Computed values

Crystal & Space group & Case & Method & Remark & ΔE$_f$ [eV] \\
\hline
tetragonal NbSc$_2$Zn & P4/mmm & neutral antisite niobium on the scandium sublattice (Nb$_\text{Sc}$), 32-atom cell, from the pure elements & GGA-PBEsol & - & 0.59 \\
Ta3W3B4 & C2 & neutral B vacancy (site 3 of 3), 30-atom cell, from the pure elements & r2SCAN+rVV10 & doubtful: it includes the strain energy of another functional's geometry & 2.39 \\
monoclinic MgO$_8$Ta$_2$Ti & C2 & neutral antisite titanium on the tantalum sublattice (Ti$_\text{Ta}$) (8-fold site), 24-atom cell, from the pure elements & r2SCAN+D3(BJ) & doubtful: it includes the strain energy of another functional's geometry & 2.69 \\
hexagonal As$_4$BrKO$_6$ & P6/mmm & neutral vacancy on the oxygen sublattice (V$_\text{O}$), 36-atom cell, from the pure elements & GGA-PBEsol & - & 3.40 \\
tetragonal GaRhZr$_4$ & I422 & neutral vacancy on the rhodium sublattice (V$_\text{Rh}$), 24-atom cell, from the pure elements & GGA-PBEsol & - & 2.62 \\
Y6AlSb2 & P-62m & neutral Al-on-Sb antisite, 27-atom cell, from the pure elements & r2SCAN+SOC & doubtful: it includes the strain energy of another functional's geometry & 2.04 \\
TiGeO4 & Cm & neutral O vacancy (site 5 of 8), 36-atom cell, from the pure elements & LDA & doubtful: it includes the strain energy of another functional's geometry & 5.32 \\
tetragonal Al$_2$CuMo & P4/mmm & neutral vacancy on the copper sublattice (V$_\text{Cu}$), 32-atom cell, from the pure elements & GGA-PBEsol & - & 1.28 \\
rhombohedral ordered Ga$_{0.875}$Al$_{0.125}$As$_{0.125}$Sb$_{0.875}$ & R3m & neutral antisite aluminum on the antimony sublattice (Al$_\text{Sb}$) (site 7 of 7), 48-atom cell, from the pure elements & LDA & doubtful: it includes the strain energy of another functional's geometry & 1.54 \\
BaCuP2O7 & P-1 & neutral O vacancy (site 2 of 7), 44-atom cell, from the pure elements & GGA-PBEsol & - & 4.12 \\
skutterudite iridium triarsenide & - & neutral vacancy on the arsenic sublattice (V$_\text{As}$), As-rich & r²SCAN & - & 3.38 \\
trigonal Ge$_2$K$_2$O$_7$Pb$_2$ & P$\bar{3}$ & neutral vacancy on the oxygen sublattice (V$_\text{O}$) (4-fold site), 26-atom cell, from the pure elements & SOGGA & - & 3.35 \\
ZrFe4Al8 & I4/mmm & neutral Fe-on-Al antisite (12-fold site), 26-atom cell, from the pure elements & PET-OMat-S (machine-learned potential) & - & 0.29 \\
tetragonal CdCl$_5$Cs$_3$ & I4/mcm & neutral vacancy on the cadmium sublattice (V$_\text{Cd}$), 36-atom cell, from the pure elements & HSE06 & doubtful: it includes the strain energy of another functional's geometry & 5.13 \\
Sc4C2F & R-3m & neutral F interstitial, 28-atom cell, from the pure elements & SG4 & doubtful: it includes the strain energy of another functional's geometry & -5.94 \\
AgMg2AlS4 & I-42m & neutral Mg vacancy, Mg-rich & r²SCAN & - & 5.93 \\